{"compound": "Hf2ZrNiIr2Al3", "space_group": "Amm2, #38", "method": "DFT-r2SCAN", "Re εr at 633 nm wavelength": 4.7, "imaginary part of the dielectric function at 633 nm": 21}
{"compound": "Y2AgZn5", "space_group": "Cmcm, #63", "method": "DFT-r2SCAN", "Re εr at 633 nm wavelength": -11, "imaginary part of the dielectric function at 633 nm": 12}
{"compound": "ZrNb2W", "space_group": "P4/mmm, #123", "method": "DFT-r2SCAN", "Re εr at 633 nm wavelength": -5.1, "imaginary part of the dielectric function at 633 nm": 25}
{"compound": "Ba2Au3GaAl4", "space_group": "P-4m2", "method": "DFT-r2SCAN", "Re εr at 633 nm wavelength": -8.7, "imaginary part of the dielectric function at 633 nm": 16}
{"compound": "Sr2MgAg4Sn3", "space_group": "P-4m2, #115", "method": "DFT-r2SCAN", "Re εr at 633 nm wavelength": -4.1, "imaginary part of the dielectric function at 633 nm": 10}
{"compound": "SrLa5As6", "space_group": "C2/m, #12", "method": "r2SCAN+rVV10", "Re εr at 633 nm wavelength": 5.7, "imaginary part of the dielectric function at 633 nm": 6.6}
{"compound": "MoAl5", "space_group": "P6322, #182", "method": "DFT-r2SCAN", "Re εr at 633 nm wavelength": 23, "imaginary part of the dielectric function at 633 nm": 32}
{"compound": "Y2MgP", "space_group": "R-3m, #166", "method": "r2SCAN+rVV10", "Re εr at 633 nm wavelength": 5.9, "imaginary part of the dielectric function at 633 nm": 8.0}
{"compound": "ScNi2RuB", "space_group": "P4/mmm, #123", "method": "DFT-r2SCAN", "Re εr at 633 nm wavelength": 4.7, "imaginary part of the dielectric function at 633 nm": 33}
{"compound": "ErNiAl2", "space_group": "Cmcm, #63", "method": "DFT-r2SCAN", "Re εr at 633 nm wavelength": -1.9, "imaginary part of the dielectric function at 633 nm": 20}
{"compound": "CaMg2Ga2", "space_group": "I4/mmm, #139", "method": "DFT-r2SCAN", "Re εr at 633 nm wavelength": -15, "imaginary part of the dielectric function at 633 nm": 18}
{"compound": "RbHgSnTe3", "space_group": "Cmcm", "method": "r2SCAN+rVV10", "Re εr at 633 nm wavelength": 12, "imaginary part of the dielectric function at 633 nm": 5.5}
{"compound": "Sr3Ga2Si4", "space_group": "C2/m, #12", "method": "DFT-r2SCAN", "Re εr at 633 nm wavelength": 13, "imaginary part of the dielectric function at 633 nm": 16}
{"compound": "La12Ni6Ge", "space_group": "Im-3, #204", "method": "DFT-r2SCAN", "Re εr at 633 nm wavelength": -4.3, "imaginary part of the dielectric function at 633 nm": 17}
{"compound": "VB", "space_group": "I41/amd, #141", "method": "DFT-r2SCAN", "Re εr at 633 nm wavelength": 4.8, "imaginary part of the dielectric function at 633 nm": 23}
{"compound": "La5RhS4", "space_group": "I4/mmm", "method": "r2SCAN+rVV10", "Re εr at 633 nm wavelength": -1.4, "imaginary part of the dielectric function at 633 nm": 4.1}
{"compound": "Rh4Si3Sb", "space_group": "Pm, #6", "method": "DFT-r2SCAN", "Re εr at 633 nm wavelength": 17, "imaginary part of the dielectric function at 633 nm": 18}
{"compound": "LaW2B6", "space_group": "Immm, #71", "method": "DFT-r2SCAN", "Re εr at 633 nm wavelength": -1.0, "imaginary part of the dielectric function at 633 nm": 17}
{"compound": "Y2Sc3Si4", "space_group": "P21/c", "method": "DFT-r2SCAN", "Re εr at 633 nm wavelength": 3.8, "imaginary part of the dielectric function at 633 nm": 18}
{"compound": "Zr3TaSe8", "space_group": "R-3m, #166", "method": "r2SCAN+rVV10", "Re εr at 633 nm wavelength": 6.4, "imaginary part of the dielectric function at 633 nm": 16}
{"compound": "NbCuAuZn", "space_group": "P4mm, #99", "method": "DFT-r2SCAN", "Re εr at 633 nm wavelength": -3.5, "imaginary part of the dielectric function at 633 nm": 13}
{"compound": "Ca2NiRuGe2", "space_group": "P-4m2, #115", "method": "DFT-r2SCAN", "Re εr at 633 nm wavelength": -1.9, "imaginary part of the dielectric function at 633 nm": 14}
{"compound": "Sr2AgAu6Zn", "space_group": "C2/m, #12", "method": "DFT-r2SCAN", "Re εr at 633 nm wavelength": -7.5, "imaginary part of the dielectric function at 633 nm": 19}
{"compound": "MgPt2Al2", "space_group": "Pmmn, #59", "method": "DFT-r2SCAN", "Re εr at 633 nm wavelength": -11, "imaginary part of the dielectric function at 633 nm": 10}
{"compound": "Ba2Pd4Si3", "space_group": "Cmce", "method": "DFT-r2SCAN", "Re εr at 633 nm wavelength": -1.0, "imaginary part of the dielectric function at 633 nm": 18}
{"compound": "Ag2GaAl3", "space_group": "P63/mmc", "method": "DFT-r2SCAN", "Re εr at 633 nm wavelength": -36, "imaginary part of the dielectric function at 633 nm": 32}
{"compound": "Ca3LaB24", "space_group": "Cmmm, #65", "method": "DFT-r2SCAN", "Re εr at 633 nm wavelength": 7.7, "imaginary part of the dielectric function at 633 nm": 0.52}
{"compound": "SmNiAs", "space_group": "P-6m2, #187", "method": "DFT-r2SCAN", "Re εr at 633 nm wavelength": -1.5, "imaginary part of the dielectric function at 633 nm": 11}
{"compound": "Zr2PtAl2", "space_group": "P4/mbm", "method": "DFT-r2SCAN", "Re εr at 633 nm wavelength": 5.7, "imaginary part of the dielectric function at 633 nm": 24}
{"compound": "Hf2Mn2Al", "space_group": "P4/mbm, #127", "method": "DFT-r2SCAN", "Re εr at 633 nm wavelength": -0.91, "imaginary part of the dielectric function at 633 nm": 23}
{"compound": "Rb2CdGaSb2", "space_group": "Ibam, #72", "method": "r2SCAN+rVV10", "Re εr at 633 nm wavelength": 12, "imaginary part of the dielectric function at 633 nm": 15}
{"compound": "Mg2TiPd3", "space_group": "P4/mmm, #123", "method": "DFT-r2SCAN", "Re εr at 633 nm wavelength": -5.4, "imaginary part of the dielectric function at 633 nm": 17}